Calculated properties

Within HSE06+SOC, CB electrons in ordered CuGaTe1.5S0.5 (C2) is found to have a highest power factor over relaxation time (with a coefficient of at least 100 microvolt per K, 300 K) of 4.9 ×10¹⁰ W/(m K² s), a highest power factor over relaxation time (with a coefficient of at least 100 microvolt per K, 600 K) of 18 ×10¹⁰ W/(m K² s) and a highest power factor over relaxation time (with a coefficient of at least 100 microvolt per K, 900 K) of 43 ×10¹⁰ W/(m K² s). Pd5In6 (Immm) was studied in r2SCAN meta-GGA, where its states at the Fermi level per eV per atom of its element (Pd 4d) equals 0.18, its states at the Fermi level per eV per atom of its element (In 5s) equals 0.066 and its states at the Fermi level per eV per atom of its element (In 5p) equals 0.28. Within DFT (PBEsol), Mn3Pt4In (I4/mmm) (remark: not the ground state) is found to have a volume of 15.0 Å³/atom. C2H6MnO6S (Fddd) was studied in r2SCAN+U+rVV10, where its mean electron effective mass equals 2.20 m_e.